{"formula": "ScNiCu", "sg": "Pnma, orthorhombic", "xc": "r2SCAN", "unit cell volume [Å³]": 174.8, "number of formula units Z": 4, "volume per atom [Å³]": 14.57}
{"formula": "InGa₂Al₃As₆", "sg": "P3m1, trigonal", "xc": "HISS", "unit cell volume [Å³]": 281.0, "number of formula units Z": 1}
{"formula": "TaBS", "sg": "R3̄m, rhombohedral", "xc": "r2SCAN+rVV10", "unit cell volume (hexagonal axes, Z = 6) [Å³]": 251.8}
{"formula": "HfRhCuSi₂", "sg": "F222, orthorhombic", "xc": "PBEsol", "unit cell volume (20 atoms) [Å³]": 286.9, "volume per atom [Å³]": 14.34}
{"formula": "CoNb", "sg": "P4/mmm, tetragonal", "xc": "r2SCAN", "unit cell volume [Å³]": 27.68, "number of atoms in the cell": 2, "volume per atom [Å³]": 13.84}
{"formula": "RbSb(BF₄)F₃", "sg": "P2₁, monoclinic", "xc": "r2SCAN", "unit cell volume [Å³]": 390.6, "number of formula units Z": 2}
{"formula": "krypton", "sg": "Pm3̄n, cubic", "xc": "rVV10", "unit cell volume [Å³]": 356.4, "number of atoms in the cell": 8}
{"formula": "SnSi2Ge3", "sg": "P3m1", "xc": "GFN1-xTB (tight binding)", "unit cell volume [Å³]": 149.2, "number of formula units Z": 1}
{"formula": "TiWAl₂", "sg": "Cmmm, orthorhombic", "xc": "MS2", "unit cell volume [Å³]": 122.9, "number of atoms in the cell": 8}
{"formula": "LiMgAl3Si9O24", "sg": "R3", "xc": "r2SCAN", "unit cell volume (hexagonal axes) [Å³]": 2011, "number of atoms in the cell": 114}
{"formula": "Mg₃Cd₃Se₄Te₂", "sg": "P3m1, trigonal", "xc": "AM05", "unit cell volume (Z = 1) [Å³]": 355.2, "volume per atom [Å³]": 29.60}
{"formula": "cubic perovskite caesium tin chloride", "xc": "PBEsol", "unit cell volume [Å³]": 166.8, "number of formula units Z": 1, "volume per atom [Å³]": 33.35}